Simulation summary

YNiSi2 (space group Cmcm) / r2SCAN, harmonic / ratio of the lowest phonon gap's upper edge to its lower (1 if there is no gap) by r2SCAN 1.09 / zero-point energy by r2SCAN 44.1 meV per atom / vibrational entropy at 298 K by r2SCAN 102.0 J/(mol K)